Computed values

Q: What does HSE06+D3 give for double perovskite Ba2EuSbO6?
A: The unit cell volume (Z = 4) is 595.6 Å³.

Q: What does r2SCAN give for ordered Cs0.5K0.5AlPb (P4mm)?
A: The unit cell volume (6 atoms) is 209.3 Å³.

Q: What does PBEsol give for MnGe (P6/mmm)?
A: The unit-cell volume is 86.89 Å³ and the number of atoms in the cell is 6.

Q: What does HISS+SOC give for W5MoN6 (P3m1)?
A: The cell volume V is 137.1 Å³ and the number of formula units Z is 1.

Task: estimate the WC result for trigonal barium disilicide (P-3m1).
Answer: unit cell volume 74.79 Å³, number of atoms in the cell 3 and volume per atom 24.93 Å³

Task: estimate the PBEsol result for Hf2SnSiO8 (I-4m2).
Answer: conventional cell volume (24 atoms) 286.0 Å³ and volume per atom 11.92 Å³

Q: What does revPBE give for Hg4S3Te (Cm)?
A: The conventional cell volume is 484.9 Å³ and the number of formula units Z is 2.

Task: estimate the r2SCAN result for Rh7Co (I4/mmm).
Answer: conventional cell volume (Z = 2) 215.7 Å³

Task: estimate the r2SCAN+SOC result for HfZr2TaN4 (P3m1).
Answer: volume of the conventional unit cell (8 atoms) 92.19 Å³ and volume per atom 11.52 Å³

Task: estimate the PBE result for cesium lead bromide (I4/mcm).
Answer: conventional cell volume (Z = 4) 841.9 Å³

Task: estimate the r2SCAN+rVV10 result for GaAl4As5 (Cmc21).
Answer: volume of the unit cell 907.2 Å³ and number of formula units Z 4

Task: estimate the r2SCAN result for InPtSi (Pnma).
Answer: unit cell volume 214.2 Å³ and number of formula units Z 4

Q: What does SevenNet-0 (machine-learned potential) give for Ti2Fe2Ni2GaAl (P-4m2)?
A: The unit cell volume is 100.5 Å³ and the number of formula units Z is 1.

Task: estimate the r2SCAN result for Co4Pt20SiP3 (P4/mmm).
Answer: cell volume (Z = 1) 417.5 Å³

Task: estimate the r2SCAN result for alpha-tantalum hemicarbide (P-3m1).
Answer: volume of the unit cell 41.40 Å³, number of formula units Z 1 and volume per atom 13.80 Å³

Task: estimate the r2SCAN result for Sr2PtGa3 (P63/mmc).
Answer: cell volume (12 atoms) 258.5 Å³

Task: estimate the r2SCAN+rVV10 result for Sn2SeTe (Pmn21).
Answer: unit-cell volume 240.3 Å³ and number of formula units Z 2

Task: estimate the rev-vdW-DF2 result for tungsten sulfoselenide (P-3m1).
Answer: cell volume 231.0 Å³, number of formula units Z 4 and volume per atom 19.25 Å³

Q: What does r2SCAN+D3(BJ) give for C4H5N3O5 (P-1)?
A: The unit cell volume is 318.0 Å³ and the number of atoms in the cell is 34.

Task: estimate the PBEsol result for antifluorite K2O (Fm-3m).
Answer: volume of the unit cell 254.0 Å³, number of atoms in the cell 12 and volume per atom 21.17 Å³

Q: What does rVV10 give for Si3H12GaN (R3m)?
A: The unit cell volume (hexagonal axes) is 600.2 Å³ and the number of formula units Z is 3.

Q: What does HSE06+D3(BJ) give for ZnPS3 (C2/m)?
A: The conventional cell volume (20 atoms) is 378.8 Å³.

Q: What does r2SCAN give for ZrTi3N4 (Cmmm)?
A: The cell volume is 162.6 Å³, the number of atoms in the cell is 16 and the volume per atom is 10.16 Å³.

Task: estimate the PET-MAD-S 1.6 (machine-learned potential) result for gamma-potassium carbonate.
Answer: conventional cell volume (Z = 4) 372.3 Å³